Computed values

compound  symmetry  theory  direction-averaged linear expansion coefficient αL(300 K) computed with the r2SCAN functional [ppm/°C]  r2SCAN average linear TEC in the range 300–1000 K [ppm/°C]  average Grüneisen parameter at 300 K (r2SCAN)  thermal pressure coefficient αK_T at 300 K calculated with r²SCAN [MPa/K]
Cu3 Nb1  Cmcm, No. 63  r2SCAN, quasi-harmonic to first order  11.1  11.7  1.88  5.67
L21 Co2FeSi  -  r2SCAN, quasi-harmonic to first order  8.1  8.8  1.61  5.37